1. tetragonal Al5NbTi2 (P4/mmm): RPBE E_f -0.4 eV per atom
2. Ba(IO3)2 (P-3): r2SCAN+rVV10 E_f -1.2 eV per atom; vs observed: Ba(IO3)2 (monoclinic, C2/c): formation enthalpy = -1048 kJ/mol
3. BaTa2S4 (Pmm2): r2SCAN+rVV10 E_f -1.6 eV per atom
4. rhombohedral BGaP2 (R3m): DFT (PBEsol) E_f -0.2 eV per atom
5. rhombohedral ClF3Ge (R3m): DFT (r2SCAN) E_f -2.1 eV per atom
6. YMnNi4 (F-43m): DFT (r2SCAN) E_f -0.3 eV per atom
7. hexagonal AgGeLi (P6_3/mmc): DFT-LDA E_f -0.2 eV per atom
8. IrBe2Al (Fm-3m): DFT (PBE) E_f -0.4 eV per atom